First-principles data

TaON(111) (P2_1/c)/ZrO2(111) (P2_1/c) heterojunction, coincidence cell 2; r2SCAN+rVV10 with HSE06 band edges; VBM of TaON relative to ZrO2 1.15 eV; CBM of TaON relative to ZrO2 -0.971 eV
B2 FeSi, hole carriers; r2SCAN with spin–orbit coupling (remark: The undoped crystal's own electrons and holes change the coefficient by 10 μV/K or more up to 10²¹ per cm³ at 300 K, up to 10²¹ at 600 K and up to 10²¹ at 900 K, and the second set's often at heavier doping and lower temperature too. Those values hang on the overlap, and on giving electrons and holes the same relaxation time); S at carrier concentration 1e+18 cm⁻³ and T = 300 K 17 μV K⁻¹; S at carrier concentration 1e+19 cm⁻³ and T = 300 K 18 μV K⁻¹; S at carrier concentration 1e+20 cm⁻³ and T = 300 K 20 μV K⁻¹; S at carrier concentration 1e+21 cm⁻³ and T = 300 K 19 μV K⁻¹
CIn2PZr4 (P-3m1, No. 164); r2SCAN meta-GGA; bulk modulus K 114 GPa
PdSc2Zn6 (C2/m, No. 12); r2SCAN meta-GGA; elastic tensor component C44 40.2 GPa; elastic tensor component C55 23.7 GPa; elastic tensor component C66 45.8 GPa; elastic tensor component C15 -24.5 GPa; elastic tensor component C25 12.9 GPa; elastic tensor component C35 8.5 GPa